hexagonal GaTlSSe (space group P6$_3$mc), +3.6% uniaxial strain along [11-20] by HSE06+D3 -> mean transverse strain -0.908 %
AlBP2 (space group P-4m2), -1% uniaxial strain along [110] by r2SCAN meta-GGA -> mean transverse strain 0.276 %
hexagonal Co$_3$Rh (space group P$\bar{6}$m2), +1% uniaxial strain along [0001] by DFT (PBEsol) -> mean transverse strain -0.217 %